Computed values

Crystal & Space group & System & experimental value & Theory & Remark & Result \\
\hline
HfS2 (0001)/Li2Se (111) heterointerface & - & - & - & r2SCAN+rVV10 with HSE06 band edges & - & valence-band edge of HfS2 above that of Li2Se -1.35 eV; conduction-band edge of HfS2 above that of Li2Se -3.18 eV \\
Lu2NaNbO6 & R3 & R3 chemical order, 25% hetero-pairs & - & hybrid DFT (HSE06) & - & lattice constant a 5.627 Å; c-axis length 14.20 Å; density ρ 7.187 g/cc; average nearest-neighbour interatomic distance 2.063 Å \\
As2O8ScY & I-4m2 & - & - & DFT (r2SCAN) & signs depend on the cell's orientation & piezoelectric coefficient e15 0.27 C m⁻²; piezoelectric coefficient e31 0.00 C m⁻² \\
HfMnPtRh & I-4m2 & - & - & r2SCAN + SOC & - & magnetic polarization J (spin only) 0.86 T \\
Zr5AlSb2 & I4/mcm & - & - & DFT (r2SCAN) & - & n(Zr 4d) per atom summed over filled states 3.2; barycentre of the filled part of the Zr 4d band referenced to the Fermi energy -1.68 eV; n(Al 3p) per atom summed over filled states 2.4; barycentre of the filled part of the Al 3p band referenced to the Fermi energy -2.32 eV; n(Sb 5s) per atom summed over filled states 1.5; barycentre of the filled part of the Sb 5s band referenced to the Fermi energy -10.24 eV \\
Ba3N6PuTh2 & C2/m & - & - & DFT (r2SCAN) & - & n(Ba 5p) per atom summed over filled states 5.9; barycentre of the filled part of the Ba 5p band referenced to the Fermi energy -13.11 eV; n(Th 6d) per atom summed over filled states 1.8; barycentre of the filled part of the Th 6d band referenced to the Fermi energy -2.27 eV; n(Th 5f) per atom summed over filled states 0.6; barycentre of the filled part of the Th 5f band referenced to the Fermi energy -1.54 eV \\
AlGeTc & I4mm & - & - & DFT (r2SCAN) & - & mh* (ab plane) 0.37 m_e \\
GaLa4NZn & Cmcm & - & - & DFT (r2SCAN) & metallic, and in good metals electrons carry most of the heat & bulk modulus divided by modulus of rigidity 2.25; vl 3.89 km s⁻¹; shear-wave speed cs 2.05 km s⁻¹; Debye velocity 2.29 km s⁻¹; θ_Debye 225 K; minimum phonon thermal conductivity 0.48 W/m-K \\
Ag3BaCa & Cmcm & - & - & DFT (r2SCAN) & - & unscreened Drude plasma frequency ħω_p 3.93 eV; lowest of the three principal unscreened plasma energies 3.46 eV; lowest plasmon frequency 7.91 eV; plasmonic figure of merit −ε′/ε″ at 633 nm 0.96; αs (opaque sample) 35 %; visible transmittance T_vis at a film thickness of 10 nm 45 % \\
Cl9NpTe & P-1 & - & - & r2SCAN+rVV10 & - & shortest Te–Cl bond length 2.31 Å; shortest Np–Cl bond length 2.45 Å \\
Mg6In12Sn & R-3m & - & - & DFT (r2SCAN) & - & n(In 5s) per atom summed over filled states 1.4; barycentre of the filled part of the In 5s band referenced to the Fermi energy -4.97 eV; n(In 5p) per atom summed over filled states 2.1; barycentre of the filled part of the In 5p band referenced to the Fermi energy -3.21 eV; n(Sn 5s) per atom summed over filled states 1.7; barycentre of the filled part of the Sn 5s band referenced to the Fermi energy -7.21 eV \\
GeNb2O6 & C2/c & - & - & r2SCAN shifted to the HSE06 gap & - & energy at which direct absorption first reaches 1 per micrometre 2.80 eV; calculated excess of the optical onset over the energy gap 0.07 eV; energy at which direct absorption first reaches 10 per micrometre 3.00 eV; absorption coefficient at 589 nm from direct transitions 0.00 per μm; ideal solar cell efficiency for a 0.5 μm thick absorber with direct absorption only 6.8 % \\
face-centered cubic krypton & - & - & electron mass 0.5 m_e (solid, from Wannier series of methyl iodide impurity, impurity absorption spectra) & r2SCAN+rVV10 & - & me* 0.45 m_e \\
Cs2LiPa2Se6 & C2/m & - & - & r2SCAN+rVV10 & - & energy above hull (E_hull) 49 meV per atom; cohesion energy 4.61 eV atom⁻¹; density ρ 5.33 g/cc; formation enthalpy with spin-orbit coupling -1.608 eV atom⁻¹ \\
Co8Fe4GaIn3 & Pm-3m & - & - & PET-OMat-S (machine-learned potential) & - & ΔHf 0.00 eV atom⁻¹ \\
VWSe3Te & P3m1 & on the lattice of NbWSe3Te & - & rVV10 & - & min. optical phonon freq. at Γ (imag. as negative) 17.65 cm^-1 \\
Ag4Sn3Se8 & R-3m & -2.4% biaxial strain in the (11-20) plane & - & MACE-MPA-0 (machine-learned potential) & - & strain energy per atom 1.840 meV per atom; direction-averaged in-plane stress σip (positive for tension) -1.654 GPa \\
MnNiO6Ta & P42nm & - & - & r2SCAN + SOC & - & Ni orbital moment for magnetization along the c axis 0.050 Bohr magnetons; Mn orbital moment for magnetization along the c axis -0.017 Bohr magnetons; Ta orbital moment for magnetization along the c axis -0.003 Bohr magnetons; Ni orbital magnetic moment (spin quantization axis along a) 0.037 Bohr magnetons; Mn orbital magnetic moment (spin quantization axis along a) -0.019 Bohr magnetons; Ta orbital magnetic moment (spin quantization axis along a) -0.005 Bohr magnetons \\
B2Co2Ta & I4/mmm & - & - & DFT (PBEsol) & - & elastic stiffness c33 551.3 GPa; elastic stiffness c44 215.2 GPa; Poisson's ratio (Voigt–Reuss–Hill average) 0.244; longitudinal wave velocity of the polycrystalline aggregate 7.149 km s⁻¹; transverse sound velocity vt of the polycrystalline aggregate 4.162 km s⁻¹; θD from the mean sound velocity 651.2 K \\
Mg2CdS3 & Fdd2 & (010) surface, 12.1 Å film & - & DFT (r2SCAN) & - & surface electron affinity 3.46 eV \\
NaPuH2Br8 & P-1 & - & - & r2SCAN+rVV10 & - & volume 29.4 A^3/atom \\
K6MoP4 & P63mc & - & - & r2SCAN+rVV10 shifted to the HSE06 gap & - & ordinary index no at 589 nm (E ⊥ c) 3.56; refractive index nc at 589 nm 3.04 \\
K2Cu5(OH)4Cl8·2H2O & Pc & - & - & DFT (r2SCAN) & - & 46 component of the elastic stiffness tensor in Voigt notation 1.4 GPa \\
ZrB12/GaN (0001) Schottky junction & - & - & - & DFT (r2SCAN) & - & interfacial energy 0.51 J/m² \\
AuCu9Pd2 & P4/mmm & - & - & DFT (r2SCAN) & - & EFG tensor eigenvalue Vzz for Pd -0.05 ×10²¹ V/m²; EFG asymmetry parameter η at the Pd site 0.00; absolute value of eQV_zz/h at the palladium nucleus 0.786 MHz; highest pure quadrupole resonance frequency of palladium 0.236 MHz \\
Ag2GeS2Se2Zn & Fmm2 & - & - & DFT (r2SCAN) & - & ΔHf -0.42 eV atom⁻¹ \\
BaAgScSe3 & P21/m & Zr on Sc's site, in the growth that favours it most & - & r2SCAN+rVV10 with HSE06 band edges & - & E_form at the VBM (q = +1) -0.28 eV; E_form at the VBM (q = 0) 0.93 eV; E_form at the VBM (q = -1) 3.02 eV \\
MgNiPt2 & Cmmm & - & - & DFT (r2SCAN) & - & average Bader charge of Mg 1.63 e; average Bader charge of Ni 0.33 e; average Bader charge of Pt -0.98 e \\
PdSe4V & Cm & - & - & hybrid DFT (HSE06) & - & calculated E_gap 0.06 eV \\
ScNb2Al4 & I4/mmm & - & - & SevenNet-0 (machine-learned potential) & - & ΔHf -0.42 eV atom⁻¹ \\
NaCl-type lanthanum nitride(100) slab & - & outermost layer LaN, subsurface LaN, from the bulk band edges & - & DFT (r2SCAN) & - & surface electron affinity 2.51 eV \\
β-GaS & P63/mmc & - & bulk modulus 37 GPa & MS2, Reuss's bound, as under hydrostatic pressure & - & compression modulus 2 GPa \\